## CsVSb (space group P4/nmm)
SevenNet-l3i5 (machine-learned potential) results
volume of the conventional unit cell (6 atoms): 238.5 Å³

## CdMgZn$_2$Se$_4$ (space group P$\bar{4}$2m)
PET-MAD-S 1.6 (machine-learned potential) results
volume of the conventional unit cell: 200.1 Å³
number of atoms in the cell: 8
volume per atom: 25.01 Å³

## FrKCuAuTe$_2$ (space group P3m1)
PET-MAD-S 1.6 (machine-learned potential) results
volume of the conventional unit cell: 200.9 Å³
number of atoms in the cell: 6

## Ca$_2$Zn$_4$In$_3$Ga (space group P$\bar{4}$m2)
r²SCAN results
volume of the conventional unit cell (10 atoms): 216.3 Å³
volume per atom: 21.63 Å³

## SnHfS$_2$Se$_2$ (space group P2/m)
PBE+D3(BJ) results
volume of the conventional unit cell: 141.8 Å³
number of formula units Z: 1

## NaLiMgGe (space group F$\bar{4}$3m)
r²SCAN results
volume of the conventional unit cell (Z = 4): 295.4 Å³

## Zn$_4$BeO$_5$ (space group Cmc2$_1$)
r²SCAN results
volume of the conventional unit cell: 422.8 Å³
number of formula units Z: 4

## LaYCN$_2$O$_2$ (space group P3m1)
LDA results
volume of the conventional unit cell: 102.6 Å³
number of atoms in the cell: 7